DFT results

We ran hybrid DFT (HSE06) on In5AlAs2P4 in P1 (+1% biaxial strain in the (010) plane) and found that its longest distance from As to its first shell of neighbours is 2.661 Å and its strain normal to the (010) plane is -0.829 %.